Simulation summary

At the r2SCAN+U, at the ground state's structure level, scheelite-type barium tungstate shows an estimated depth of the Ce³⁺ 5d level below the conduction band edge of 0.86 eV.
According to PBEsol, at the ground state's structure, NaLiCaI4 (P2/m) has an estimated depth of the Ce³⁺ 5d level below the conduction band edge of 1.76 eV.